According to DFT-PBEsol, Ba1 Sn5 Te6 [C2/m] has a conventional cell volume (Z = 2) of 793.0 Å³.

At the DFT-r2SCAN level, anti-CdI2-type Ti2O shows a volume of the unit cell (Z = 1) of 36.30 Å³.

At the GFN1-xTB (tight binding) level, Ga1 N1 [P63/mmc] shows a unit cell volume of 45.18 Å³ and a number of formula units Z of 2.

According to EAM (force field), Al [Fm-3m] has a volume of the unit cell of 65.55 Å³ and a number of atoms in the cell of 4.

According to vdW-DF3-opt2, CaSnO3 [R-3] has a conventional cell volume (hexagonal axes) of 405.8 Å³ and a number of atoms in the cell of 30.

According to DFT-r2SCAN, Co3Ni [Pm-3m] has a unit cell volume of 42.80 Å³ and a number of atoms in the cell of 4.

According to DFT-r2SCAN, Ca2 Cu2 Fe4 Ge6 Y1 [I4/mmm] has a unit cell volume (30 atoms) of 509.7 Å³.

At the DFT-r2SCAN level, Ca1 Sn12 Sr3 [P4/mmm] shows a cell volume (16 atoms) of 447.7 Å³ and a volume per atom of 27.98 Å³.